formula  space group  theory  result
CaPd3  #221  DFT (r2SCAN)  unit cell volume (Z = 1) 68.28 Å³
AsSe2  #5  r2SCAN+rVV10  volume of the unit cell 636.0 Å³; number of formula units Z 8
ceria (CeO2)  -  PET-OMat-S (machine-learned potential)  unit cell volume 163.1 Å³; number of formula units Z 4
TiFeMo  #74  DFT (r2SCAN)  volume of the unit cell 172.4 Å³; number of formula units Z 4; volume per atom 14.36 Å³
Ga3N2Sb  P3m1  DFT-PBEsol  unit cell volume (12 atoms) 192.6 Å³
HfSSe  P3m1  PET-OMat-S+D3(BJ) (machine-learned potential)  cell volume V 68.85 Å³; number of atoms in the cell 3
Ti7Bi3  #12  DFT (r2SCAN)  cell volume (Z = 2) 389.2 Å³
IrIn3  #62  DFT (r2SCAN)  volume of the unit cell (Z = 4) 334.5 Å³; volume per atom 20.91 Å³
GeTeSe4  #14  r2SCAN+rVV10  unit-cell volume (Z = 4) 668.4 Å³
LiCrO3F  #12  DFT (r2SCAN)  cell volume V 327.4 Å³; number of formula units Z 4
La5CrPb3  P-62m  DFT (r2SCAN)  volume of the unit cell 585.5 Å³; number of atoms in the cell 18
Zn3Sn2P4Te  Cmc21  r2SCAN+rVV10  cell volume 935.2 Å³; number of atoms in the cell 40
Cd3HgTe4  #25  PET-MAD-S 1.6 (machine-learned potential)  unit cell volume 282.2 Å³; number of formula units Z 1
Cs2ZnI3Cl  #71  PET-MAD-S 1.6 (machine-learned potential)  volume of the unit cell 569.6 Å³; number of atoms in the cell 14
GaAlIn3Sb5  #8  DFT (r2SCAN)  unit cell volume 653.6 Å³; number of formula units Z 2; volume per atom 32.68 Å³
Sr2Mg3Al  P63/mmc  r2SCAN+rVV10  cell volume V (Z = 4) 690.2 Å³; volume per atom 28.76 Å³